| Crystal | Space group | System | Theory | Net magnetic moment [μB/atom] |
|---|---|---|---|---|
| Mn5Ge | Amm2, no. 38 | - | DFT (r2SCAN) | 0.0 |
| Fe3Co4Ni5 | Pmm2, no. 25 | +0.5% equibiaxial strain in (001) | DFT (PBEsol) | 1.4 |
| Ag2ZnPtS4 | P1, no. 1 | - | r²SCAN+rVV10 | 0.0 |
| Mn2Pt9Au | P4/mmm, no. 123 | - | DFT (r2SCAN) | 0.8 |
| TaFePt2 | I4/mmm, no. 139 | - | DFT (r2SCAN) | 0.7 |
| Sc3InS6 | R3 | - | DFT (r2SCAN) | 0.0 |
| MnBeSe2 | P-4m2, no. 115 | - | DFT (LDA) | 1.2 |
| Ag15Cd8InSi8Se24S8 | P1, no. 1 | - | HSEsol | 0.0 |